First-principles data

Within r²SCAN, CaYNi2Ge4 in Amm2 is found to have a bulk resistivity times mean free path along the axis where the product is largest of 27.6 ×10⁻¹⁶ Ω m².
Within r²SCAN, La6NiRuIn2 in No. 148 is found to have a bulk resistivity times mean free path along the axis where the product is largest of 23.2 ×10⁻¹⁶ Ω m².
TiIrPtGa in No. 119 was studied in r²SCAN, where its bulk resistivity times mean free path along the axis where the product is largest equals 98.1 ×10⁻¹⁶ Ω m².
Within r²SCAN+rVV10, BaAgSnTe3 in No. 11 is found to have a bulk resistivity times mean free path along the axis where the product is largest of 107 ×10⁻¹⁶ Ω m².
Within r²SCAN, Mg3Cu2Ga4 in C2/m is found to have a bulk resistivity times mean free path along the axis where the product is largest of 16.7 ×10⁻¹⁶ Ω m².
GdFe6Ga6 in No. 71 was studied in r²SCAN, where its bulk resistivity times mean free path along the axis where the product is largest equals 27.8 ×10⁻¹⁶ Ω m² and its spin polarisation of the current equals 66 %.
Within r²SCAN, BaPdZn11 in No. 12 is found to have a bulk resistivity times mean free path along the axis where the product is largest of 15.1 ×10⁻¹⁶ Ω m².
Within r²SCAN+rVV10, In3Te in R-3m is found to have a bulk resistivity times mean free path along the axis where the product is largest of 15.1 ×10⁻¹⁶ Ω m².
SrNiRhSb2 in No. 129 was studied in r²SCAN, where its bulk resistivity times mean free path along the axis where the product is largest equals 31.9 ×10⁻¹⁶ Ω m².
Within r²SCAN, ZrRu4Al3 in No. 123 is found to have a bulk resistivity times mean free path along the axis where the product is largest of 9.79 ×10⁻¹⁶ Ω m².
Zr2IrGa3 in No. 8 was studied in r²SCAN, where its bulk resistivity times mean free path along the axis where the product is largest equals 23.0 ×10⁻¹⁶ Ω m².
Within r²SCAN, Pd4Au3Zn2 in No. 12 is found to have a bulk resistivity times mean free path along the axis where the product is largest of 17.5 ×10⁻¹⁶ Ω m².
ErAgSi in P-62m was studied in r²SCAN, where its bulk resistivity times mean free path along the axis where the product is largest equals 119 ×10⁻¹⁶ Ω m².
Within r²SCAN, VFeNi6 in No. 123 is found to have a bulk resistivity times mean free path along the axis where the product is largest of 62.9 ×10⁻¹⁶ Ω m².
BaCu4Ga4 in No. 87 was studied in r²SCAN, where its bulk resistivity times mean free path along the axis where the product is largest equals 52.6 ×10⁻¹⁶ Ω m².
Mn4AuGaC2 in P-6m2 was studied in r²SCAN, where its bulk resistivity times mean free path along the axis where the product is largest equals 62.3 ×10⁻¹⁶ Ω m².
Within r²SCAN+rVV10, Ca4Bi2N in No. 139 is found to have a bulk resistivity times mean free path along the axis where the product is largest of 45.5 ×10⁻¹⁶ Ω m².
Tl2PbNiO6 in No. 5 was studied in r²SCAN+U, where its bulk resistivity times mean free path along the axis where the product is largest equals 713 ×10⁻¹⁶ Ω m².
Ti2FeP in No. 11 was studied in r²SCAN, where its bulk resistivity times mean free path along the axis where the product is largest equals 28.7 ×10⁻¹⁶ Ω m².
Within r²SCAN, Ta4Nb2Au3C3 in No. 15 is found to have a bulk resistivity times mean free path along the axis where the product is largest of 14.6 ×10⁻¹⁶ Ω m².
Within r²SCAN, Sc4Fe2In5 in P2/m is found to have a bulk resistivity times mean free path along the axis where the product is largest of 27.0 ×10⁻¹⁶ Ω m² and a spin polarisation of the current of 20 %.
Within r²SCAN, GdMn2Ge2 in No. 139 is found to have a bulk resistivity times mean free path along the axis where the product is largest of 36.7 ×10⁻¹⁶ Ω m².
Within r²SCAN, YSc2Au4Zn in No. 166 is found to have a bulk resistivity times mean free path along the axis where the product is largest of 23.3 ×10⁻¹⁶ Ω m².
Within r²SCAN, BaPd4Ga8 in No. 139 is found to have a bulk resistivity times mean free path along the axis where the product is largest of 29.5 ×10⁻¹⁶ Ω m².